With r²SCAN+rVV10, we obtain for Sb4TeY5 in Immm, no. 71 an EFG V_zz (Te) of -2.94 ×10²¹ V/m² and an asymmetry parameter η of the Te EFG tensor of 0.58.

Calculations on AgBaMg4Zn2 in R-3m, no. 166 with DFT (r2SCAN) yield an EFG V_zz (Ba) of -4.13 ×10²¹ V/m², an asymmetry parameter η of the Ba EFG tensor of 0.00, an absolute value of eQV_zz/h at the barium nucleus of 23.6 MHz, a highest-frequency Ba NQR line of 11.8 MHz, an EFG V_zz (Ag) of 2.54 ×10²¹ V/m² and an asymmetry parameter η of the Ag EFG tensor of 0.00.

Calculations on MnNbRhSe4 in Cm, no. 8 with DFT (r2SCAN) yield an EFG V_zz (Mn) of -3.14 ×10²¹ V/m², an asymmetry parameter η of the Mn EFG tensor of 0.89, an absolute value of eQV_zz/h at the manganese nucleus of 25.1 MHz, a highest-frequency Mn NQR line of 6.76 MHz, an EFG V_zz (Rh) of -12.3 ×10²¹ V/m² and an asymmetry parameter η of the Rh EFG tensor of 0.17.

With DFT (r2SCAN), we obtain for C4Sc5Ta in C2/m, no. 12 an EFG V_zz (Ta) of -7.98 ×10²¹ V/m², an asymmetry parameter η of the Ta EFG tensor of 0.72, an absolute value of eQV_zz/h at the tantalum nucleus of 611 MHz and a highest-frequency Ta NQR line of 124 MHz.

With r²SCAN+U, we obtain for Ba3Co2O8 in R-3m, no. 166 an EFG V_zz (Co) of 3.44 ×10²¹ V/m², an asymmetry parameter η of the Co EFG tensor of 0.00, an absolute value of eQV_zz/h at the cobalt nucleus of 34.9 MHz and a highest-frequency Co NQR line of 7.48 MHz.

Calculations on Ho2InPd2 in P4/mbm, no. 127 with DFT (r2SCAN) yield an EFG V_zz (Pd) of 12.2 ×10²¹ V/m², an asymmetry parameter η of the Pd EFG tensor of 0.27, an absolute value of eQV_zz/h at the palladium nucleus of 195 MHz, a highest-frequency Pd NQR line of 57.6 MHz, an EFG V_zz (In) of 9.25 ×10²¹ V/m² and an asymmetry parameter η of the In EFG tensor of 0.00.

Calculations on BaPdF6 (barium hexafluoropalladate) in R-3, no. 148 with DFT (r2SCAN) yield an EFG V_zz (Ba) of 6.14 ×10²¹ V/m², an asymmetry parameter η of the Ba EFG tensor of 0.00, an absolute value of eQV_zz/h at the barium nucleus of 35.0 MHz, a highest-frequency Ba NQR line of 17.5 MHz, an EFG V_zz (F) of 21.0 ×10²¹ V/m² and an asymmetry parameter η of the F EFG tensor of 0.10.

Calculations on O21Si6Sr7Zr in R-3, no. 148 with DFT (r2SCAN) yield an EFG V_zz (Zr) of 3.28 ×10²¹ V/m², an asymmetry parameter η of the Zr EFG tensor of 0.00, an absolute value of eQV_zz/h at the zirconium nucleus of 14.0 MHz, a highest-frequency Zr NQR line of 4.19 MHz, an EFG V_zz (Si) of 3.96 ×10²¹ V/m² and an asymmetry parameter η of the Si EFG tensor of 0.87.

With DFT (r2SCAN), we obtain for Au3BiCa2 in Pmm2, no. 25 an EFG V_zz (Bi) of -38.0 ×10²¹ V/m², an asymmetry parameter η of the Bi EFG tensor of 0.84, an absolute value of eQV_zz/h at the bismuth nucleus of 388 MHz and a highest-frequency Bi NQR line of 60.8 MHz.

Calculations on GeLaSb in Cmcm, no. 63 with r²SCAN+rVV10 yield an EFG V_zz (La) of -3.86 ×10²¹ V/m², an asymmetry parameter η of the La EFG tensor of 0.51, an absolute value of eQV_zz/h at the lanthanum nucleus of 19.2 MHz, a highest-frequency La NQR line of 4.01 MHz, an EFG V_zz (Ge) of -9.98 ×10²¹ V/m² and an asymmetry parameter η of the Ge EFG tensor of 0.18.

Calculations on RhTa3Ti2 in C2/m, no. 12 with DFT (r2SCAN) yield an EFG V_zz (Rh) of 7.80 ×10²¹ V/m² and an asymmetry parameter η of the Rh EFG tensor of 0.62.

With r²SCAN+rVV10, we obtain for CaLaSbTe in R3m, no. 160 an EFG V_zz (Ca) of 0.119 ×10²¹ V/m², an asymmetry parameter η of the Ca EFG tensor of 0.00, an absolute value of eQV_zz/h at the calcium nucleus of 0.118 MHz, a highest-frequency Ca NQR line of 0.025 MHz, an EFG V_zz (La) of 1.22 ×10²¹ V/m² and an asymmetry parameter η of the La EFG tensor of 0.00.

With DFT (r2SCAN), we obtain for O6Sr2YZr in P21/c, no. 14 an EFG V_zz (Zr) of 1.88 ×10²¹ V/m², an asymmetry parameter η of the Zr EFG tensor of 0.19, an absolute value of eQV_zz/h at the zirconium nucleus of 8.00 MHz and a highest-frequency Zr NQR line of 2.38 MHz.

Calculations on ZrIrSi in P-62m with DFT (r2SCAN) yield an EFG V_zz (Zr) of -1.64 ×10²¹ V/m², an absolute value of eQV_zz/h at the zirconium nucleus of 6.96 MHz and a highest-frequency Zr NQR line of 2.06 MHz.

Calculations on Ta6Rh5Pd in Immm with DFT (r2SCAN) yield an EFG V_zz (Pd) of 1.31 ×10²¹ V/m², an asymmetry parameter η of the Pd EFG tensor of 0.38, an absolute value of eQV_zz/h at the palladium nucleus of 21.0 MHz and a highest-frequency Pd NQR line of 6.13 MHz.

Calculations on Ag3Br8Mn2 in C2/m, no. 12 with r²SCAN+U+rVV10 yield an EFG V_zz (Mn) of -2.20 ×10²¹ V/m², an asymmetry parameter η of the Mn EFG tensor of 0.22, an absolute value of eQV_zz/h at the manganese nucleus of 17.5 MHz and a highest-frequency Mn NQR line of 5.21 MHz.